Calculated properties

formula  space group  case  theory  net spin moment [μB per atom]
MnGe2I6  No. 12  on the lattice of MgGe2I6  r2SCAN+rVV10  0.56
MnPd15Zn4  No. 123  -  r2SCAN  0.26